Calculated properties

Crystal; Space group; Functional; Result; observed
antifluorite Li2O; -; r2SCAN+rVV10; bulk modulus 89 GPa; bulk modulus = 90 GPa (anti-fluorite)
Ni2InSb3; P3; r2SCAN+rVV10; "density 7.25 g/cm³; energy above competing phases 59 meV/atom; cohesive energy 3.67 eV/atom; states at Fermi level 0.32 per eV per atom"; -